We ran r2SCAN+rVV10 on BL Fe3S4 and found that its shear stiffness is 10.0 GPa/nm and its gap between the layers' outermost nuclei is 3.12 Å.